DFT results

| formula | symmetry | theory | remark | alloy formation enthalpy from the Amm2 parent compounds Pt<sub>5</sub>Ag<sub>3</sub> and Pd<sub>5</sub>Ag<sub>3</sub> [meV per atom] |
|---|---|---|---|---|
| monoclinic Pd<sub>4</sub>PtAg<sub>3</sub> | Pm | hybrid DFT (HSE06) | doubtful: it includes the strain energy of another functional's geometry | -2.531 |